Computed values

We ran r2SCAN+rVV10 on BiSc₅Se₄ (space group Immm) and found that its unit-cell volume is 429.8 Å³ and its number of atoms in the cell is 20.

When AgMnTiSe₄ (space group Imma) is calculated with MACE-MPA-0 (machine-learned potential), the unit-cell volume (28 atoms) is 643.0 Å³.

We ran SevenNet-l3i5 (machine-learned potential) on Hf7Zr3 (space group Immm) and found that its unit-cell volume is 452.1 Å³ and its number of formula units Z is 2.

When BaCaCdSe₃ (space group Cmcm) is calculated with r2SCAN+rVV10, the unit-cell volume is 680.4 Å³ and the number of atoms in the cell is 24.